V2RuIr (space group Immm) by r²SCAN + SOC → V orbital moment for magnetization along the c axis 0.014 μ_B, Ru orbital moment for magnetization along the c axis -0.003 μ_B, Ir orbital moment for magnetization along the c axis -0.003 μ_B, μ_orb of V (spins ∥ b) 0.000 μ_B, μ_orb of Ru (spins ∥ b) 0.004 μ_B
Fe15Si (space group Pm-3m, no. 221) by r²SCAN + SOC → Si orbital magnetic moment (spin quantization axis along a) 0.003 μ_B